Calculated properties

Calculations on MgIr4 in No. 87 with r²SCAN yield an elastic tensor component C11 of 428 GPa, an elastic tensor component C12 of 174 GPa, an elastic tensor component C13 of 192 GPa, an elastic tensor component C33 of 435 GPa, an elastic tensor component C44 of 188 GPa and an elastic tensor component C66 of 177 GPa.
Calculations on Hf2Rh5Ir in No. 55 with r²SCAN yield an enthalpy of formation of -0.8 eV atom⁻¹.
With SevenNet-0 (machine-learned potential), we obtain for CaTaNO2 in No. 74 a compression modulus of 175 GPa.
Calculations on CaIrGa4 in No. 63 with r²SCAN yield a density of states at the Fermi level with spin-orbit coupling of 0.36 per eV per atom.
Calculations on V2Ni3Pd4 in No. 12 with r²SCAN yield an electronic DOS at the Fermi energy of 0.84 per eV per atom.
Calculations on Ni4Cu3Zn in No. 139 with r²SCAN (remark: doubtful) yield a density of electronic states g(E) within roughly 0.2 eV on either side of the Fermi level of 1.199 states/eV per atom.
Calculations on Sr2SnS4 in No. 65 with r2SCAN+rVV10 shifted to the HSE06 gap yield a n (E ∥ a, λ = 589 nm) of 2.35, a refractive index along the b axis at 589 nm of 2.40 and a refractive index n_c at 589 nm of 2.41.
With r²SCAN, we obtain for Ti5NbAl6 in No. 71 an elastic tensor component C11 of 182 GPa, an elastic tensor component C12 of 80.5 GPa, an elastic tensor component C13 of 99.5 GPa, an elastic tensor component C22 of 192 GPa, an elastic tensor component C23 of 81.3 GPa and an elastic tensor component C33 of 186 GPa.
Calculations on Ti3Ga2Sn in Cmmm with r²SCAN yield a Ga–Ga nearest-neighbor distance of 2.75 Å, a nearest-neighbour Ti–Ga distance of 2.79 Å and a nearest-neighbour Ti–Sn distance of 2.88 Å.
With r2SCAN and HSE06, we obtain for AuF4 in No. 43 an electronic contribution to the dielectric constant of 3.92, an ionic part of the relative permittivity of 1.40, a refraction index of 1.98, a birefringence Δn of 0.410, a below-gap reflectance of 0.108 and an α_el of 8.18 Å³ per formula unit.
Calculations on MgV2Rh9 in No. 123 with r²SCAN yield a magnitude of e²qQ/h at the V site of 0.303 MHz and a highest NQR transition frequency for V of 0.065 MHz.
Calculations on Cl substituting for O in SrLa2AlO in P2/m (1 in 6) with HSE yield a ΔE_sub of 3.7 eV.